Calculated properties

When MgZrIr2 (#123) is calculated with DFT-r2SCAN, the unit cell volume is 64.96 Å³, the number of formula units Z is 1 and the volume per atom is 16.24 Å³.

We ran r2SCAN+D3(BJ) on InGa7Se7S (P3m1) and found that its unit cell volume is 395.1 Å³ and its number of formula units Z is 1.

We ran DFT-PBE on Ni4S5F3 (#44) and found that its unit-cell volume is 413.1 Å³ and its number of atoms in the cell is 24.

When WTaSi2 (#187) is calculated with DFT-r2SCAN, the cell volume (Z = 1) is 61.57 Å³.

We ran DFT-HSE06 on Ga3AlPAs3 (#25) and found that its volume of the conventional unit cell is 178.3 Å³ and its number of formula units Z is 1.

We ran DFT-PBEsol on mercuric fluoride (#136) and found that its volume of the conventional unit cell (6 atoms) is 100.4 Å³ and its volume per atom is 16.74 Å³.

When MgRuGe2O6 (C2/m) is calculated with DFT-HSE06, the volume of the unit cell is 219.2 Å³ and the number of formula units Z is 2.

We ran GFN1-xTB (tight binding) on TiSi3C4 (P-4m2) and found that its volume of the unit cell (8 atoms) is 90.54 Å³.

When ordered Ba0.5Sr0.5TlI3 (#146) is calculated with PBEsol+D3 (remark: doubtful: it relaxed to a cell whose proportions differ from the given one's by over 8%), the volume of the unit cell (hexagonal axes) is 1347 Å³, the number of atoms in the cell is 30 and the volume per atom is 44.91 Å³.

When SrO2 (Immm) is calculated with DFT-PBEsol, the cell volume V (Z = 2) is 89.38 Å³.

When KHgZn (#62) is calculated with DFT-r2SCAN, the unit-cell volume is 328.0 Å³, the number of formula units Z is 4 and the volume per atom is 27.33 Å³.

When Hg3(AsO4)I (Cc) is calculated with HSE06+D3, the unit cell volume is 635.0 Å³ and the number of formula units Z is 4.

When LuCu2GaS4 (#82) is calculated with DFT-PBEsol, the unit cell volume is 318.2 Å³ and the number of atoms in the cell is 16.

When TiNbC2 (P4/mmm) is calculated with DFT-r2SCAN, the unit cell volume (4 atoms) is 42.92 Å³ and the volume per atom is 10.73 Å³.

We ran DFT-PBEsol on sodium indate (#194) and found that its unit-cell volume (8 atoms) is 100.6 Å³.

When TeSe2 (#5) is calculated with r2SCAN+D3(BJ)+SOC, the cell volume V is 174.4 Å³, the number of atoms in the cell is 6 and the volume per atom is 29.06 Å³.

When ZrTiVCrGe2 (P21/m) is calculated with DFT-r2SCAN, the unit cell volume (12 atoms) is 193.7 Å³.

We ran DFT-r2SCAN on NaCd4P3 (#166) and found that its unit cell volume (hexagonal axes) is 547.0 Å³, its number of formula units Z is 3 and its volume per atom is 22.79 Å³.

We ran DFT-r2SCAN on K2Zn2AlAs3 (#156) and found that its unit-cell volume (8 atoms) is 198.2 Å³ and its volume per atom is 24.77 Å³.

When In2Ga3AlSb6 (#156) is calculated with SevenNet-0 (machine-learned potential), the cell volume V (12 atoms) is 386.0 Å³.

We ran DFT-PBEsol on AlTi6O3 (#194) and found that its unit cell volume is 243.8 Å³ and its number of atoms in the cell is 20.

When InNbO4 (P-4m2) is calculated with DFT-PBEsol, the conventional cell volume (6 atoms) is 66.91 Å³.

We ran DFT-r2SCAN on Pt4AuNi5 (#123) (remark: doubtful) and found that its volume of the conventional unit cell (Z = 1) is 133.0 Å³ and its volume per atom is 13.30 Å³.

When Sr2CeF8 (I-42m) is calculated with DFT-r2SCAN, the volume of the unit cell (Z = 2) is 370.7 Å³.

We ran DFT-r2SCAN on YCuGe (P63/mmc) and found that its unit cell volume is 114.6 Å³ and its number of atoms in the cell is 6.

We ran DFT (LDA) on B2 ScAg and found that its cell volume (2 atoms) is 37.22 Å³.

We ran r2SCAN+U+rVV10 on Mn3(SeO3)4 (#14) and found that its volume of the conventional unit cell is 1043 Å³, its number of formula units Z is 4 and its volume per atom is 13.72 Å³.

When Ag3VS3Se (#160) is calculated with DFT-PBEsol, the conventional cell volume (hexagonal axes, Z = 3) is 615.2 Å³.

We ran SevenNet-0 (machine-learned potential) on CoCuIn3 (#156) and found that its cell volume (5 atoms) is 93.19 Å³.

When copper(III) fluoride (#12) is calculated with SevenNet-0+D3(BJ) (machine-learned potential), the volume of the unit cell is 202.1 Å³ and the number of formula units Z is 4.

When ordered LiMg0.5Zn0.5As (#115) is calculated with PET-OMat-S (machine-learned potential), the volume of the conventional unit cell (6 atoms) is 113.0 Å³.

We ran PBE0 on silver niobate (#57) and found that its unit cell volume is 490.0 Å³, its number of atoms in the cell is 40 and its volume per atom is 12.25 Å³.